{"compound": "LiTiIrSi", "space_group": "No. 216", "method": "MACE-MPA-0 (machine-learned potential)", "ΔE_f [eV per atom]": -0.8}
{"compound": "La3Mg7Ge4", "space_group": "No. 12", "method": "r²SCAN", "density of states at the Fermi energy [per eV per atom]": 0.30}
{"compound": "Pd2Ni", "space_group": "No. 139", "system": "+2% uniaxial strain along [001]", "method": "r²SCAN", "DOS near E_F (about ±0.2 eV) [states/eV per atom]": 0.916, "average v_F [10⁵ m/s]": 3.982, "spin polarisation in the vicinity of the Fermi level [%]": -70.70, "maximum site-projected spin moment [μB]": 1.062, "energy difference ΔE with respect to the unstrained lattice [meV/atom]": 2.001, "uniaxial stress (tension positive) [GPa]": 2.100}
{"compound": "ordered Zn0.6Cd0.4S0.4Te0.6", "space_group": "No. 8", "method": "PBEsol", "mean atomic volume [Å3/atom]": 26}
{"compound": "Sc10Sn3As3", "space_group": "P-62m", "method": "r²SCAN", "density of states at the Fermi energy [per eV per atom]": 0.63}
{"compound": "AgCu3Se3", "space_group": "No. 148", "method": "r²SCAN", "wavelength of the reflectance dip [nm]": 570, "dip reflectance [%]": 14}
{"compound": "Re4PS8Br2", "space_group": "No. 2", "system": "temperature: 300", "method": "r2SCAN+rVV10", "largest eigenvalue of κ_lat (r2SCAN, phonon BTE, T = 300 K) [W m⁻¹ K⁻¹]": 7.98, "isotopically pure average lattice thermal conductivity at room temperature (r2SCAN, BTE) [W m⁻¹ K⁻¹]": 4.93, "four-phonon scattering fraction for heat-carrying modes at room temperature from the Boltzmann transport equation with r2SCAN [%]": 12.0, "phonon mean free path at which the normalized cumulative κ_L reaches 0.5 (BTE with r2SCAN, T = 300 K) [nm]": 26.3}
{"compound": "Ti2RhCu2Ge2Si2", "space_group": "No. 19", "method": "r²SCAN", "ΔE_f [eV per atom]": -0.4}
{"compound": "Co2(OH)3Br", "space_group": "C2/m", "method": "r2SCAN+U", "electron effective mass along b [m_0]": 34}
{"compound": "SrCa3Ti8F40", "space_group": "Cm", "system": "(102) surface", "method": "r²SCAN", "γ_surf [J m⁻²]": 0.3}
{"compound": "LaAgZnSb2", "space_group": "P3m1", "method": "MS2", "remark": "doubtful: it includes the strain energy of another functional's geometry", "ΔE_f [eV per atom]": -0.5}
{"compound": "TiNb2WP4", "space_group": "No. 25", "method": "HSE06", "mean atomic volume [Å3/atom]": 15}
{"compound": "C6H6O7", "space_group": "No. 19", "system": "at 1 GPa", "method": "rVV10", "computed electronic band gap [eV]": 4.3}
{"compound": "trirhenium nonachloride (ReCl3)", "space_group": "No. 166", "method": "r2SCAN+rVV10 shifted to the HSE06 gap", "computed absorption onset relative to the band gap [eV]": 0.04, "direct absorption onset at α = 10 μm⁻¹ [eV]": 1.56, "ideal PCE at 0.5 μm absorber thickness (direct transitions only) [%]": 28.3}
{"compound": "Ni2SbTe2", "space_group": "No. 194", "method": "r2SCAN+rVV10", "resistivity–mean free path product along the worst axis [×10⁻¹⁶ Ω m²]": 37.7}
{"compound": "K3NbSe2Te2", "space_group": "No. 42", "system": "neutral Te-on-Se antisite (Te(Se)), 32-atom cell", "method": "r²SCAN", "mean radial displacement of the defect's first coordination shell (positive outward) [Å]": 0.066, "largest displacement magnitude among host-lattice atoms [Å]": 0.270}
{"compound": "SrAgSF", "space_group": "P4/nmm", "system": "Ag vacancy", "method": "r2SCAN with HSE06 band edges", "remark": "The perfect crystal gains by a distortion that a defect or a carrier set off in another calculation, so it is probably unstable at 0 K, and these numbers are for the undistorted form", "(0/−1) CTL above the VBM [eV]": 0.05, "(0/−1) CTL below the CBM [eV]": 2.27}
{"compound": "W5Ag", "space_group": "No. 65", "method": "PBEsol", "mean atomic volume [Å3/atom]": 16}
{"compound": "Ni10ZnP3", "space_group": "No. 164", "method": "r²SCAN", "Drude plasma energy ħΩ_p [eV]": 1.51, "rms band velocity at the Fermi level [×10⁵ m/s]": 1.41, "resistivity–mean free path product (ρλ) [×10⁻¹⁶ Ω m²]": 33.3, "minimum plasma frequency [eV]": 1.47, "maximum Drude plasma frequency [eV]": 1.53, "ρλ along the most favorable axis [×10⁻¹⁶ Ω m²]": 32.2}
{"compound": "Ni2Pd5", "space_group": "No. 139", "system": "(101) facet, terminated by Pd over Ni", "method": "r²SCAN", "γ_surf [J m⁻²]": 1.8}
{"compound": "C5H5O3N", "space_group": "No. 2", "method": "r2SCAN+rVV10", "avg. Bader vol. (C) [Å^3]": 8.6, "avg. Bader vol. (H) [Å^3]": 4.8, "avg. Bader vol. (O) [Å^3]": 15.1, "avg. Bader vol. (N) [Å^3]": 13.9}
{"compound": "WAl5", "space_group": "No. 182", "method": "r²SCAN", "phonon energy ħω below which 50% of the resistivity ρ(77 K) arises [meV]": 17}
{"compound": "rhombohedral barium hexafluorotitanate (11-20) on top of hexagonal boron nitride (0001)", "method": "r2SCAN+rVV10 with HSE06 band edges", "barrier height for holes going from the film to the substrate [eV]": -3.89, "barrier height for electrons going from the substrate to the film [eV]": -2.77}
{"compound": "K2LiBO3", "space_group": "No. 5", "system": "p-type carriers", "method": "r2SCAN + SOC", "remark": "The holes are so heavy that they may hop rather than move in bands, which the calculation assumes", "thermoelectric power (TEP) at room temperature with doping of 1e+18 per cubic centimetre [μV/K]": 796, "thermoelectric power (TEP) at room temperature with doping of 1e+19 per cubic centimetre [μV/K]": 597, "thermoelectric power (TEP) at room temperature with doping of 1e+20 per cubic centimetre [μV/K]": 398, "thermoelectric power (TEP) at room temperature with doping of 1e+21 per cubic centimetre [μV/K]": 196}
{"compound": "rhombohedral RbTmS2(10-14)/hexagonal tungsten diselenide (0001)", "method": "r2SCAN+rVV10", "interface separation energy [J m⁻²]": 0.326, "shortest film–substrate distance [Å]": 3.50, "interfacial dipole shift [eV]": -0.318}
{"compound": "cubic MgCu2(111)/cubic silver(111)", "method": "r2SCAN+rVV10", "interface separation energy [J m⁻²]": 2.68, "shortest film–substrate distance [Å]": 2.65, "contact potential difference Φ(film) − Φ(substrate) [eV]": -0.02}
{"compound": "Cs3UF7", "space_group": "No. 8", "method": "r2SCAN+U", "U–F nearest-neighbor distance [Å]": 2.20, "Cs–F nearest-neighbor distance [Å]": 2.88}
{"compound": "sodium monosilicide (NaSi)", "space_group": "No. 15", "system": "Al at the Si position (Al(Si)), site 8f at 0.1 0.46 0.86", "method": "r2SCAN with HSE06 band edges", "remark": "further charges may be stable", "number of unpaired electrons in the +1 charge state": 0.00, "number of unpaired electrons in the 0 charge state": 1, "number of unpaired electrons in the -1 charge state": 0.00}
{"compound": "Ba2FeWO6", "space_group": "No. 166", "system": "neutral vacancy on the Ba sublattice (V(Ba)), site 6c at 0 0 0.13, Ba-rich", "method": "r2SCAN+U", "ΔM_net [μB]": 0.0}
{"compound": "Hf2Ni2Be15", "space_group": "No. 166", "method": "r²SCAN", "Hf-site V_zz [×10²¹ V/m²]": -10.6, "quadrupole asymmetry parameter for hafnium": 0.00, "unsigned quadrupole coupling constant (QCC) of Hf [MHz]": 862, "highest nuclear quadrupole resonance frequency of hafnium [MHz]": 185, "Ni-site V_zz [×10²¹ V/m²]": -3.53, "quadrupole asymmetry parameter for nickel": 0.00}
{"compound": "cubic zinc aluminate (111) on top of trigonal germanium dioxide (10-10)", "method": "r2SCAN+rVV10 with HSE06 band edges", "barrier height for electrons going from the substrate to the film [eV]": 1.36}
{"compound": "ordered Na0.5Li0.5SnBr3", "space_group": "No. 146", "system": "tin-119 Mössbauer spectra", "method": "r2SCAN+rVV10", "average Mössbauer isomer shift (IS) referenced to CaSnO3 or SnO2 [mm/s]": 4.03}